First-principles data

Al₂NbTi (#123)
functional: r2SCAN
conventional cell volume: 65.12 Å³
number of atoms in the cell: 4

Fe₂PdPt₅ (#69)
functional: SevenNet-l3i5 (machine-learned potential)
cell volume (32 atoms): 474.1 Å³

Heusler AlCo₂V
functional: r2SCAN
unit-cell volume (16 atoms): 186.7 Å³

MnNi₂V (#139)
functional: MACE-MPA-0 (machine-learned potential)
cell volume V: 91.17 Å³
number of atoms in the cell: 8

ZrAuIn (F-43m)
functional: HSE06
volume of the unit cell (12 atoms): 269.4 Å³

Ir (iridium)
functional: PBE
unit cell volume: 58.06 Å³
number of atoms in the cell: 4
volume per atom: 14.51 Å³

O₆Si₂Ti (#5)
functional: rigid-ion Morse (force field)
volume of the conventional unit cell (Z = 2): 258.4 Å³

Nb5MoSn2 (P-4m2)
functional: r2SCAN
volume of the conventional unit cell (Z = 1): 145.8 Å³

ordered Mg₀.₂₅Cd₀.₂₅Hg₀.₅Se (#156)
functional: r2SCAN
unit-cell volume: 458.2 Å³
number of atoms in the cell: 16

La₂Rh₃Zn (#166)
functional: vdW-DF3-opt1
unit cell volume (hexagonal axes): 334.4 Å³
number of atoms in the cell: 18
volume per atom: 18.58 Å³

Au₂La₂Ni (#12)
functional: PBEsol
volume of the conventional unit cell: 465.2 Å³
number of formula units Z: 4

Mg3HgS4 (Cmmm)
functional: r2SCAN
cell volume: 297.9 Å³
number of atoms in the cell: 16

AlAu₂CuTe₄ (#39)
functional: r2SCAN
unit cell volume (Z = 4): 915.2 Å³

CoPTi (#216)
functional: PBEsol
unit cell volume: 156.5 Å³
number of atoms in the cell: 12

Co₃Ni₂ (#166)
functional: MEAM (force field)
unit cell volume (hexagonal axes): 165.0 Å³
number of formula units Z: 3

Y6As5S (C2/m)
functional: r2SCAN
volume of the unit cell (Z = 2): 578.9 Å³